compound, symmetry, theory, unit cell volume [Å³], number of formula units Z
AgAlCd2O4, I-42m, PBEsol, 227.1, 2